Simulation summary

Within PET-OMat-S (machine-learned potential), chalcopyrite CuInS2 (I-42d) is found to have a cell volume (Z = 4) of 347.6 Å³. hcp hafnium (P6₃/mmc, #194) was studied in DFT (LDA), where its cell volume (2 atoms) equals 41.82 Å³ and its volume per atom equals 20.91 Å³. GaAl₃N₄ (Pm, #6) was studied in DFT (r2SCAN), where its cell volume equals 85.12 Å³ and its number of formula units Z equals 1. In₄Au₈BiSb₃ (Fmm2, #42) was studied in PET-OMat-S (machine-learned potential), where its cell volume equals 1548 Å³ and its number of atoms in the cell equals 64.